r²SCAN predicts that a (110) slab of Sc4CoCu3 (space group P4/mmm) (8.9 Å slab) has a net magnetic moment μ of 0.08 Bohr magnetons per atom. r2SCAN+U predicts that FeTiSbO6 (space group P4_2nm) has a net magnetic moment μ of 0.00 Bohr magnetons per atom.